First-principles data

We ran r²SCAN+U on FeOsCl6 (R-3) and found that its unit cell volume (hexagonal axes) is 519.8 Å³ and its number of atoms in the cell is 24.
We ran MACE-MPA-0 (machine-learned potential) on ScZn2SbSO5 (P1, no. 1) and found that its unit cell volume is 128.0 Å³ and its number of formula units Z is 1.
We ran r²SCAN on paraelectric LiNbO3 and found that its unit cell volume (hexagonal axes) is 318.7 Å³, its number of atoms in the cell is 30 and its volume per atom is 10.62 Å³.
We ran PET-MAD-S 1.6 (machine-learned potential) on LaIr2SiGe (I212121) and found that its unit cell volume is 725.1 Å³, its number of formula units Z is 8 and its volume per atom is 18.13 Å³.
When B5N2P2As (I-4m2, no. 119) is calculated with r²SCAN, the unit cell volume is 192.8 Å³, the number of atoms in the cell is 20 and the volume per atom is 9.638 Å³.
When MoB3 (R-3m) is calculated with rSCAN, the unit cell volume (hexagonal axes) is 219.4 Å³, the number of formula units Z is 6 and the volume per atom is 9.141 Å³.
When AcCu (Pnma, no. 62) is calculated with r²SCAN, the unit cell volume (8 atoms) is 221.6 Å³.
When Hf2Zr2C (P-3m1, no. 164) is calculated with LDA, the unit cell volume is 90.24 Å³, the number of formula units Z is 1 and the volume per atom is 18.05 Å³.
When HgCd2Te3 (Imm2, no. 44) is calculated with PBEsol, the unit cell volume (Z = 2) is 412.1 Å³.
We ran SevenNet-0 (machine-learned potential) on Hf2ScPdCu2Zn3 (Amm2, no. 38) and found that its unit cell volume is 297.9 Å³ and its number of formula units Z is 2.
When LiNi8Si8Te8 (R-3m) is calculated with r²SCAN, the unit cell volume (hexagonal axes) is 1390 Å³ and the number of atoms in the cell is 75.
When LiCuSnS3 (P2_1/m, no. 11) is calculated with r²SCAN, the unit cell volume (12 atoms) is 233.3 Å³.
When AuPb4 (Ccce, no. 68) is calculated with PBEsol, the unit cell volume (Z = 4) is 564.6 Å³.
When TaMo3Be8 (P3m1, no. 156) is calculated with r²SCAN, the unit cell volume (Z = 1) is 127.7 Å³.
We ran PBE on AgCuS2 (P2_1/c, no. 14) and found that its unit cell volume (8 atoms) is 155.4 Å³ and its volume per atom is 19.42 Å³.
When BaAlO3 (Pm-3m, no. 221) is calculated with MACE-MPA-0 (machine-learned potential), the unit cell volume (Z = 1) is 62.15 Å³ and the volume per atom is 12.43 Å³.
We ran r²SCAN+rVV10 on WMo2VTe8 (Pm, no. 6) and found that its unit cell volume (12 atoms) is 303.8 Å³ and its volume per atom is 25.32 Å³.
When CsGaTe2 (C2/c, no. 15) is calculated with r²SCAN+rVV10, the unit cell volume is 634.4 Å³ and the number of atoms in the cell is 16.
When MnCo2Cu4Pt (Fmm2) is calculated with r²SCAN, the unit cell volume (32 atoms) is 394.6 Å³.
When CuIn5Se4S4 (P-42m, no. 111) is calculated with r²SCAN+rVV10, the unit cell volume is 360.8 Å³ and the number of formula units Z is 1.
We ran PBEsol on Ga2Al2P3As (Amm2, no. 38) and found that its unit cell volume is 334.4 Å³ and its number of formula units Z is 2.
When L12 Pt3Fe (Pm-3m) is calculated with PBE (remark: not the ground state), the unit cell volume (4 atoms) is 59.67 Å³ and the volume per atom is 14.92 Å³.
When LiSr2B5O10 (P2_1/m, no. 11) is calculated with r²SCAN, the unit cell volume is 384.8 Å³ and the number of atoms in the cell is 36.
When T′-Nd2CuO4 (I4/mmm, no. 139) is calculated with B3LYP, the unit cell volume (Z = 2) is 197.4 Å³.